DFT results

DFT-r2SCAN run on monoclinic PdAuAl2 (C2/m) finished: unit cell volume (16 atoms) = 255.6 Å³, volume per atom = 15.98 Å³
OFR2 run on tetragonal ScRuPtSn (I-4m2) finished: unit cell volume = 132.6 Å³, number of formula units Z = 2
DFT-PBEsol run on tetragonal PbNbNO2 (I4cm) finished: unit cell volume (Z = 4) = 270.6 Å³, volume per atom = 13.53 Å³
SevenNet-l3i5 (machine-learned potential) run on hexagonal Na (elemental sodium) (P63/mmc) finished: unit cell volume (2 atoms) = 73.82 Å³
DFT-r2SCAN run on tetragonal MgLuAg2 (P4/mmm) finished: unit cell volume (4 atoms) = 80.98 Å³
DFT-PBEsol run on orthorhombic SrPd2Al (Pmmn) finished: unit cell volume (8 atoms) = 172.4 Å³
DFT-PBEsol run on orthorhombic LaGaTe2H2 (Pmm2) finished: unit cell volume (6 atoms) = 122.6 Å³
r2SCAN+U run on monoclinic PbCd2Ni2O6 (C2/m) finished: unit cell volume = 273.9 Å³, number of formula units Z = 2
r2SCAN+D3(BJ) run on hexagonal Eu4PdCuZn2 (P-6m2) finished: unit cell volume (8 atoms) = 222.1 Å³
DFT-r2SCAN run on cubic FeBe3 (Pm-3m) finished: unit cell volume (Z = 1) = 34.12 Å³, volume per atom = 8.530 Å³
PET-OMat-S (machine-learned potential) run on orthorhombic TiTaW2 (Cmm2) finished: unit cell volume = 134.3 Å³, number of atoms in the cell = 8
r2SCAN+rVV10 run on Sr3Tc2O5(OH)4 (C2) finished: unit cell volume = 384.1 Å³, number of atoms in the cell = 36